First-principles data

Crystal	Space group	Method	Result
ZnCoS2	P-4m2, #115	DFT (r2SCAN)	MFP below which phonons contribute 50% of κ_lat at 300 K (r²SCAN, BTE) 320.6 nm; four-phonon contribution to the total scattering rate of heat-carrying phonons at 300 K (BTE, r2SCAN) 19.2 %
LiLa2FeO6	R-3	DFT (r2SCAN)	MFP below which phonons contribute 50% of κ_lat at 300 K (r²SCAN, BTE) 3.2 nm; four-phonon contribution to the total scattering rate of heat-carrying phonons at 300 K (BTE, r2SCAN) 15.0 %
ordered HgGeAs0.5P1.5	C2, #5	DFT (r2SCAN)	MFP below which phonons contribute 50% of κ_lat at 300 K (r²SCAN, BTE) 59.7 nm; r2SCAN four-phonon scattering fraction for heat-carrying modes at 300 K 19.6 %
AlGeSe	R-3m, #166	r2SCAN+rVV10	MFP below which phonons contribute 50% of κ_lat at 300 K (r²SCAN, BTE) 120.9 nm; four-phonon contribution to the total scattering rate of heat-carrying phonons at 300 K (BTE, r2SCAN) 8.2 %